AgAlSnTe4 (I-4)
functional: r2SCAN+rVV10
distance to the convex hull: 8 meV atom⁻¹
E_coh per atom: 3.22 eV atom⁻¹
crystal density: 5.50 g/cc
heat of formation with spin-orbit effects included: -0.297 eV atom⁻¹

C12H12N2O7 (P21212)
functional: r2SCAN+rVV10
distance to the convex hull: 173 meV atom⁻¹
E_coh per atom: 5.06 eV atom⁻¹
crystal density: 1.63 g/cc

Sr5Sb2OS (P4/mmm)
functional: r2SCAN+rVV10
distance to the convex hull: 70 meV atom⁻¹
E_coh per atom: 4.28 eV atom⁻¹
crystal density: 4.44 g/cc
heat of formation with spin-orbit effects included: -1.918 eV atom⁻¹

olivine lithium cobalt arsenate
functional: r2SCAN+U
distance to the convex hull: 6 meV atom⁻¹
crystal density: 4.45 g/cc